First-principles data

[r²SCAN+rVV10] Y4TiSb5 [Pmma]: conventional cell volume = 1197 Å³, number of atoms in the cell = 40
[r2SCAN] BaZn3F9 [P6/mmm]: cell volume (Z = 1) = 179.0 Å³, volume per atom = 13.77 Å³
[TM] Ta2NbSiC4 [P3m1]: unit-cell volume (8 atoms) = 103.8 Å³, volume per atom = 12.98 Å³
[PBEsol] eta-Zr4Pd2O: conventional cell volume = 1900 Å³, number of atoms in the cell = 112
[PBEsol] Ba4P2IBr [P2/m]: volume of the unit cell (8 atoms) = 299.5 Å³
[revPBE] Mg2Cd3ZnO6 [C2/m]: unit cell volume = 288.2 Å³, number of formula units Z = 2, volume per atom = 12.01 Å³
[r2SCAN] K5IO6 [P31m]: cell volume (12 atoms) = 221.2 Å³
[HSE06] PtCuPS2 [Cmc21]: volume of the conventional unit cell (20 atoms) = 330.9 Å³
[PBE] CoNi3Cu2Sn6 [P-3m1]: volume of the unit cell (12 atoms) = 222.1 Å³
[PET-OMat-S (machine-learned potential)] InGaAl2P4 [Pm]: unit cell volume (16 atoms) = 354.0 Å³
[r²SCAN+rVV10] TaNbN2Br2 [Pmm2]: cell volume = 115.3 Å³, number of formula units Z = 1, volume per atom = 19.22 Å³
[vdW-DF3-opt1] Pd5In [P-62m]: unit-cell volume = 92.88 Å³, number of formula units Z = 1